[PBEsol+DMFT] orthorhombic intermetallic V2Pt3 (Immm), at a pressure of 6 GPa: coefficient of the T-linear term in the electronic heat capacity = 12.985 mJ/(mol K²)